Calculated properties

Crystal & Space group & Case & Functional & Remark & Result & experimental value \\
\hline
CsCoS$_{2}$ & Immm, #71 & ε_[001] = -2.4%, uniaxial & MACE-MPA-0 (machine-learned potential) & doubtful: it relaxed to a cell whose proportions differ from the given one's by over 8% & strain energy 0.631 meV/atom; tension-positive uniaxial stress -0.283 GPa & - \\
LaSc5Zn6 & Immm & - & r2SCAN & - & Zn 3d orbital occupancy per atom 9.9; occupied Zn 3d band center relative to the Fermi level -7.22 eV & - \\
C$_{20}$H$_{14}$ClNO$_{4}$ & P$\bar{1}$, #2 & - & r2SCAN+rVV10 & - & magnitude of the Cl quadrupole coupling constant 69.0 MHz; highest zero-field quadrupole resonance frequency of the Cl nuclei 34.5 MHz & - \\
a-SiO$_{2}$/largely crystalline HfO$_{2}$ with a layer of (P,Sr)O$_{x}$, P:Sr = 75:25 & - & - & r2SCAN with HSE06's opening & a learned potential made the glass & calculated band gap of the slab 4.726 eV & - \\
Nb2Re2S7Te & Pm & - & HISS & - & calculated electronic band gap 1.10 eV & - \\
Rb$_{2}$TeCl$_{4}$I$_{2}$ & I4/m, #87 & - & r2SCAN & - & calculated E$_{g}$ (direct) 2.450 eV & - \\
In$_{2}$TaF$_{8}$ & P$\bar{1}$, #2 & - & r2SCAN+rVV10 & metallic, and in good metals electrons carry most of the heat & B/G 2.84; compressional wave velocity 2.80 km s⁻¹; transverse acoustic velocity 1.37 km s⁻¹; Debye velocity 1.54 km s⁻¹; θ$_{Debye}$ 183 K; κ$_{L}$,min 0.49 W/(m K) & - \\
YHfRh & Pnma, #62 & - & r2SCAN & - & avg. Bader vol. (Y) 16.6 Å³; avg. Bader vol. (Hf) 17.7 Å³; avg. Bader vol. (Rh) 31.8 Å³ & - \\
Zn$_{2}$BiSb$_{3}$ & P4$_{1}$, #76 & - & HSE06 & - & calculated direct band gap 1.19 eV & - \\
Na$_{3}$Y(CO$_{3}$)$_{3}$ & Ama2, #40 & - & r2SCAN & - & C11 155 GPa; C12 39.2 GPa; C13 51.8 GPa; C22 142 GPa; C23 48.1 GPa; C33 83.2 GPa & - \\
V2Si2O7 & P-1 & at 300 K & r2SCAN+U & - & frequency at which the normalised accumulated lattice thermal conductivity for 100 nm crystallites reaches 50% 128 cm⁻¹; frequency at which the normalised accumulated lattice thermal conductivity for 100 nm crystallites reaches 90% 377 cm⁻¹ & - \\
YbY$_{2}$S$_{4}$ & I$\bar{4}$2d, #122 & - & r2SCAN & - & E$_{f}$ -2.39 eV per atom & - \\
Ti2N2O & I4/mmm & - & SevenNet-l3i5 (machine-learned potential) & - & E$_{f}$ -1.96 eV per atom & - \\
ThAl$_{4}$C$_{4}$ & I4/m, #87 & positive charge carriers (holes) & r2SCAN+SOC & The undoped crystal's own electrons and holes change the coefficient by 10 μV/K or more up to 10¹⁹ per cm³ at 300 K, up to 10²⁰ at 600 K and up to 10²⁰ at 900 K, and the second set's often at heavier doping and lower temperature too. Those values, of which some even have their sign reversed, hang on the gap, and on giving electrons and holes the same relaxation time. r2SCAN usually makes a gap too narrow. HSE06 gives these bands a gap of 0.35 eV & maximum power factor divided by relaxation time at 300 K 11 ×10¹⁰ W/(m K² s); maximum power factor divided by relaxation time at 600 K 34 ×10¹⁰ W/(m K² s); maximum power factor divided by relaxation time at 900 K 56 ×10¹⁰ W/(m K² s) & - \\
NbV$_{2}$Ir$_{3}$ & P4/mmm, #123 & - & r2SCAN & - & magnitude of the V quadrupole coupling constant 1.27 MHz; highest zero-field quadrupole resonance frequency of the V nuclei 0.272 MHz & - \\
Fm$\bar{3}$m MgO(100)/P4/nmm LaSF(001) heterointerface & - & - & r2SCAN+rVV10 with HSE06 band edges & - & band offset VBM(film) − VBM(substrate) 0.790 eV; band offset CBM(film) − CBM(substrate) 5.13 eV & - \\
Pt3TeS2Se3 & Cm & sheet, 2 layers & r2SCAN+D3(BJ) & - & cleavage energy E$_{cl}$ 0.46 J/m^2 & - \\
ZnSe & P6$_{3}$mc, #186 & - & r2SCAN shifted to the HSE06 gap & - & refractive index n (λ → ∞) 2.46; ε$_{inf}$ 6.04; n(589 nm) 2.63; zero-frequency electronic birefringence Δn(0) 0.003; double refraction for 589 nm light 0.002; lowest photon energy with direct absorption coefficient α$_{dir}$ ≥ 1 μm⁻¹ 2.46 eV & ZnSe (F-43m): refractive index 2.62, electronic permittivity 5.7 \\
CuBSe$_{2}$ & Pna2$_{1}$, #33 & - & r2SCAN & - & highest phonon frequency ω$_{max}$ 632 cm⁻¹; maximum ω$_{LO}$(Γ) 629 cm⁻¹; arithmetic mean of the phonon frequencies 260 cm⁻¹; T$_{D}$ derived from the average phonon frequency 499 K; largest gap in the vibrational density of states (VDOS) 216 cm⁻¹; zero-point vibrational energy 48.3 meV/atom & - \\
La$_{2}$Sn$_{5}$ & Cmmm, #65 & - & r2SCAN+rVV10 & - & calculated density 7.38 g/cm^3; signed distance to the hull of all other phases (positive above) -7 meV/atom; cohesive energy per atom 4.37 eV per atom; DOS(E$_{F}$) 0.37 per eV per atom & - \\
Sc$_{5}$S$_{2}$ & C2/c, #15 & (100) surface & r2SCAN+rVV10 & - & specific surface energy 1.29 J/m^2 & - \\
HfIr$_{3}$ & Pm$\bar{3}$m, #221 & (100) surface, half a plane of Ir termination above HfIr & r2SCAN & - & specific surface energy 3.09 J/m^2 & - \\
La$_{3}$Ga$_{3}$Si$_{2}$ & Cmcm, #63 & - & r2SCAN & - & avg. Bader vol. (La) 24.5 Å³; avg. Bader vol. (Ga) 23.5 Å³; avg. Bader vol. (Si) 24.7 Å³ & - \\
RbCuFe(PO4)2 & P21/c & - & r2SCAN+U & - & effective mass of electrons along the crystallographic b axis 17 m_e & - \\